DFT results

Crystal  Symmetry  Case  Theory  Result
cubic LuCu5  -  -  DFT-r2SCAN  mean atoms-in-molecules (AIM) basin volume for Lu 13.6 Å^3; mean atoms-in-molecules (AIM) basin volume for Cu 13.7 Å^3
CsLuCdTe3  Cmcm  at 300 K  r2SCAN+rVV10  median phonon group velocity (heat-carrying modes, κ_max direction) 1.1 km/s; median phonon scattering time for heat-carrying modes in the direction of best heat conduction 12 ps